DFT results

r²SCAN predicts that La2ScMgO (No. 123) (remark: metallic, and in good metals electrons carry most of the heat) has a bulk over shear modulus of 1.64, a longitudinal sound speed of 4.56 km/s, a transverse sound speed of 2.64 km/s, a mean sound speed of 2.93 km/s, a Debye temperature of 301 K and a minimum lattice thermal conductivity of 0.65 W/(m K).
r²SCAN predicts that Ti2Fe3Sn (No. 194) (remark: metallic, and in good metals electrons carry most of the heat) has a bulk over shear modulus of 1.93, a longitudinal sound speed of 5.44 km/s, a transverse sound speed of 3.01 km/s, a mean sound speed of 3.36 km/s, a Debye temperature of 406 K and a minimum lattice thermal conductivity of 1.1 W/(m K).
r²SCAN predicts that Cs4Au3 (I-43d) (remark: metallic, and in good metals electrons carry most of the heat) has a bulk over shear modulus of 2.14, a longitudinal sound speed of 1.72 km/s, a transverse sound speed of 0.92 km/s, a mean sound speed of 1.03 km/s, a Debye temperature of 86 K and a minimum lattice thermal conductivity of 0.16 W/(m K).
r²SCAN gives La4MgFe (F-43m) (remark: metallic, and in good metals electrons carry most of the heat) a bulk over shear modulus of 2.17, a longitudinal sound speed of 2.87 km/s, a transverse sound speed of 1.54 km/s, a mean sound speed of 1.72 km/s, a Debye temperature of 163 K and a minimum lattice thermal conductivity of 0.34 W/(m K).
r²SCAN gives Sc3CSb (Cmmm) (remark: metallic, and in good metals electrons carry most of the heat) a bulk over shear modulus of 1.48, a longitudinal sound speed of 6.12 km/s, a transverse sound speed of 3.64 km/s, a mean sound speed of 4.03 km/s, a Debye temperature of 451 K and a minimum lattice thermal conductivity of 1.1 W/(m K).
r²SCAN gives Sc5Mg4Ti (P4/mmm) (remark: metallic, and in good metals electrons carry most of the heat) a bulk over shear modulus of 1.70, a longitudinal sound speed of 6.01 km/s, a transverse sound speed of 3.45 km/s, a mean sound speed of 3.83 km/s, a Debye temperature of 402 K and a minimum lattice thermal conductivity of 0.89 W/(m K).
r²SCAN gives La3Zn8Ga3 (No. 12) (remark: metallic, and in good metals electrons carry most of the heat) a bulk over shear modulus of 1.81, a longitudinal sound speed of 4.23 km/s, a transverse sound speed of 2.39 km/s, a mean sound speed of 2.66 km/s, a Debye temperature of 293 K and a minimum lattice thermal conductivity of 0.69 W/(m K).
r²SCAN predicts that YAuAl4Si2 (R-3m) (remark: metallic, and in good metals electrons carry most of the heat) has a bulk over shear modulus of 1.71, a longitudinal sound speed of 5.91 km/s, a transverse sound speed of 3.39 km/s, a mean sound speed of 3.77 km/s, a Debye temperature of 417 K and a minimum lattice thermal conductivity of 0.98 W/(m K).